First-principles data

Within r2SCAN+rVV10, monoclinic Rb2NpSnSe4 (rubidium neptunium tin selenide) (space group P2/m, No. 10) is found to have a magnetic moment of 0.00 μB/formula unit.
HoKSe2 (space group R-3m) was studied in DFT-HSE06 (remark: other calculations of this phase find no net moment), where its magnetic moment equals 4.0 μB/formula unit.